According to r²SCAN, TaGeSi (space group P4/nmm) has a Re εr at 633 nm wavelength of 14 and an imaginary dielectric function ε2(633 nm) of 11.
At the r²SCAN level, CuZnGa (space group F-43m) shows a Re εr at 633 nm wavelength of -18 and an imaginary dielectric function ε2(633 nm) of 8.6.
At the r²SCAN level, Ni5Si3 (space group C2/c) shows a Re εr at 633 nm wavelength of -4.9 and an imaginary dielectric function ε2(633 nm) of 15.
At the r²SCAN level, GaMo6Ge (space group Pm-3) shows a Re εr at 633 nm wavelength of 6.2 and an imaginary dielectric function ε2(633 nm) of 33.
According to r²SCAN, Nb2N (space group Pnnm) has a Re εr at 633 nm wavelength of 3.1 and an imaginary dielectric function ε2(633 nm) of 20.
According to r²SCAN+rVV10, La2AsTe (space group P4/mmm) has a Re εr at 633 nm wavelength of 6.9 and an imaginary dielectric function ε2(633 nm) of 4.6.
At the r²SCAN level, Ni6Ca2SiB (space group R-3m) shows a Re εr at 633 nm wavelength of -6.2 and an imaginary dielectric function ε2(633 nm) of 16.
According to r²SCAN, In3Pt4La2 (space group Cmce) has a Re εr at 633 nm wavelength of -2.4 and an imaginary dielectric function ε2(633 nm) of 16.